Calculated properties

Q: What does r2SCAN+rVV10 with HSE06 band edges give for the Ho_La defect in La4Bi2S9 in Pnma, #62 (site 4c at 0.05 0.25 0.24, in the growth that favours it most)?
A: The ΔHf (EF = E_VBM + Eg/2) is 0.43 eV.